First-principles data

formula  functional  interfacial energy γ [J/m²]
NbGe2 on diamond(001)  r2SCAN meta-GGA  4.42
Ni2In/GaSb (001) stack  r2SCAN meta-GGA  0.36
Pd on β-Ga2O3(100)  r2SCAN meta-GGA  1.80
YSi on Ge(111)  r2SCAN meta-GGA  0.239
Er/CdTe (110) stack  r2SCAN meta-GGA  -2.09
ScSi/Si (001) stack, with Zn segregated at the interface  r2SCAN meta-GGA  1.00
RhSn2 on AlGaN2(000-1)  r2SCAN meta-GGA  2.08
CuS2 on ZnO(000-1)  r2SCAN meta-GGA  0.94
Al/N-terminated diamond (110) stack  r2SCAN meta-GGA  3.95
WP2/GaN (10-10) stack  r2SCAN meta-GGA  1.64
NiAl/GaSb (001) stack  r2SCAN meta-GGA  1.39
Ti2Ga/Ge (110) stack  r2SCAN meta-GGA  0.44
ScPd/O-terminated diamond (110) stack  r2SCAN meta-GGA  -2.48
Pt3Si/O-terminated diamond (110) stack  r2SCAN meta-GGA  0.66
Hf2Pd/Si (110) stack  r2SCAN meta-GGA  0.29
Pt3Pb on Si(001)  r2SCAN meta-GGA  -3.15
ScPd3/GaP (001) stack  r2SCAN meta-GGA  0.48
MoB/SiGe (001) stack  r2SCAN meta-GGA  1.80
PdIn/ZnO (10-10) stack  r2SCAN meta-GGA  1.11
CoSi2/ZnS (110) stack  r2SCAN meta-GGA  1.61
CoSi2 on CdS(10-10)  r2SCAN meta-GGA  1.62
Ti5Si3/Si (110) stack, with Bi segregated at the interface  r2SCAN meta-GGA  0.98
Ru/AlGaN2 (000-1) stack  r2SCAN meta-GGA  2.45
YSb on 3C-SiC(001)  r2SCAN meta-GGA  2.08
PdSb/GaN (0001) stack  r2SCAN meta-GGA  1.63
Ba/Ga2AsP (110) stack  r2SCAN meta-GGA  -2.02
V3Rh/GaN (000-1) stack  r2SCAN meta-GGA  1.19
Y2C/4H-SiC (000-1) stack  r2SCAN meta-GGA  0.84
Pd2Si/O-terminated diamond (111) stack  r2SCAN meta-GGA  -3.44
PtZn/α-Ga2O3 (0001) stack  r2SCAN meta-GGA  1.30
Ti3Cu4 on O-terminated diamond(001)  r2SCAN meta-GGA  -4.97
Cr3Si/Si (110) stack, with Ba segregated at the interface  r2SCAN meta-GGA  1.61